[DFT-LDA] ZrCd6 (Fm-3m): density of states N(E) averaged over approximately EF ± 0.4 eV = 0.858 states/eV per atom
[HSE] HfZr3NbN5 (I4mm), F substitutional on N (F_N) (next to 4 Hf, 1 Nb and 1 Zr), on 1 of 25 sublattice sites: density of states N(E) averaged over approximately EF ± 0.4 eV = 0.245 states/eV per atom
[r2SCAN+SOC] Pd2B (Pnnm), Ni substitutional on Pd (Ni_Pd), Ni doping level: 6.25%: density of states N(E) averaged over approximately EF ± 0.4 eV = 0.262 states/eV per atom
[DFT-LDA] CrV2ScN (P4/mmm): density of states N(E) averaged over approximately EF ± 0.4 eV = 1.056 states/eV per atom
[GGA-PBEsol] Hf2Zn3Ga (Pmm2), Au substitutional on Zn (Au_Zn) (next to 2 Ga and 1 Zn), on 1 of 18 sublattice sites: density of states N(E) averaged over approximately EF ± 0.4 eV = 0.469 states/eV per atom
[r²SCAN] CeLaO2 (R-3m), Sr substitutional on La (Sr_La), on 1 of 7 sublattice sites: density of states N(E) averaged over approximately EF ± 0.4 eV = 1.107 states/eV per atom
[r²SCAN] ScHfP2 (C2/m): density of states N(E) averaged over approximately EF ± 0.4 eV = 0.330 states/eV per atom
[HSE] La10Ag8ZnCu (I4/mmm): density of states N(E) averaged over approximately EF ± 0.4 eV = 0.783 states/eV per atom
[r²SCAN] Mg15Rh3Cu2Hg (C2/m): density of states N(E) averaged over approximately EF ± 0.4 eV = 0.401 states/eV per atom, Voigt–Reuss–Hill shear modulus = 24.73 GPa, VRH Young's modulus = 65.23 GPa, highest zone-center phonon frequency of the computed cell = 339.9 1/cm, E_mix (ref. Mg5RhCu and Mg5RhHg, both P4/mmm) = 1.898 meV atom⁻¹, Voigt-Reuss-Hill Poisson ratio ν_VRH = 0.319
[HSEsol] Si6C5Ge (Pm), N substitutional on C (N_C) (site 3 of 5), on 1 of 10 sublattice sites: density of states N(E) averaged over approximately EF ± 0.4 eV = 0.102 states/eV per atom
[r2SCAN-L] Cr2NiB2 (P4/mbm), C substitutional on B (C_B), on 1 of 16 sublattice sites: density of states N(E) averaged over approximately EF ± 0.4 eV = 0.755 states/eV per atom
[r²SCAN] Zr5TaSb2 (C2/c), Pb substitutional on Sb (Pb_Sb), on 1 of 8 sublattice sites: density of states N(E) averaged over approximately EF ± 0.4 eV = 0.795 states/eV per atom
[AM05] MoCuAl2 (P4/mmm): density of states N(E) averaged over approximately EF ± 0.4 eV = 0.583 states/eV per atom, maximum spin magnetic moment on a single atom = 0.000 μ_B
[r2SCAN+SOC] Ir2Ni (Pnma), neutral Ir vacancy (V_Ir) (site 2 of 2), cell size N_atoms = 24: density of states N(E) averaged over approximately EF ± 0.4 eV = 1.284 states/eV per atom
[GGA-PBEsol] Ta4VW (Pmma): density of states N(E) averaged over approximately EF ± 0.4 eV = 1.214 states/eV per atom, ΔE relative to the Pmmm configuration = -3.325 meV atom⁻¹
[GGA-PBEsol] Ca2Ni3CuSi2 (P3m1), neutral N in an interstitial position (N_i), cell size N_atoms = 32: density of states N(E) averaged over approximately EF ± 0.4 eV = 0.493 states/eV per atom